Calculated properties

[HSE06 + spin-orbit coupling] tetragonal Be1 Sb2 Si1 in I-42d: undoped Seebeck coefficient with scattering by density of states (600 K) = 222 μV/K, undoped Seebeck coefficient with scattering by density of states (900 K) = 167 μV/K